When Ba2Pd6SbAs (space group R-3m) is calculated with DFT (r2SCAN), the quadrupole coupling size (Sb) is 121 MHz, the highest NQR line (Sb) is 36.2 MHz, the field gradient Vzz (As) is 5.80 ×10²¹ V/m², the field gradient's asymmetry (As) is 0.00, the quadrupole coupling size (As) is 43.6 MHz and the highest NQR line (As) is 21.8 MHz.

When Ti2MoIr (space group P4/mmm) is calculated with DFT (r2SCAN), the quadrupole coupling size (Mo) is 2.81 MHz and the highest NQR line (Mo) is 0.843 MHz.

When ZrNi9Zn2 (space group P4/mmm) is calculated with DFT (r2SCAN), the quadrupole coupling size (Zn) is 0.383 MHz and the highest NQR line (Zn) is 0.115 MHz.

When MnNiZn2 (space group I4/mmm) is calculated with DFT (r2SCAN), the quadrupole coupling size (Ni) is 16.8 MHz, the highest NQR line (Ni) is 8.41 MHz, the field gradient Vzz (Zn) is -2.37 ×10²¹ V/m², the field gradient's asymmetry (Zn) is 0.00, the quadrupole coupling size (Zn) is 6.99 MHz and the highest NQR line (Zn) is 2.10 MHz.

We ran DFT (r2SCAN) on plutonium(III) oxysulfide (space group P-3m1) and found that its quadrupole coupling size (S) is 3.67 MHz and its highest NQR line (S) is 1.84 MHz.

When MgGa2Ge (space group P4/mmm) is calculated with DFT (r2SCAN), the quadrupole coupling size (Ga) is 7.98 MHz, the highest NQR line (Ga) is 4.11 MHz, the field gradient Vzz (Ge) is 9.41 ×10²¹ V/m², the field gradient's asymmetry (Ge) is 0.00, the quadrupole coupling size (Ge) is 44.6 MHz and the highest NQR line (Ge) is 7.43 MHz.

We ran DFT (r2SCAN) on Sr2Pt4ZnSi3 (space group P-4m2) and found that its quadrupole coupling size (Zn) is 11.4 MHz and its highest NQR line (Zn) is 3.41 MHz.

When K3MoO(SH)S3 (space group Pmn21) is calculated with r²SCAN+rVV10, the quadrupole coupling size (O) is 0.363 MHz, the highest NQR line (O) is 0.101 MHz, the field gradient Vzz (H) is 2.20 ×10²¹ V/m², the field gradient's asymmetry (H) is 0.00, the quadrupole coupling size (H) is 0.152 MHz and the highest NQR line (H) is 0.114 MHz.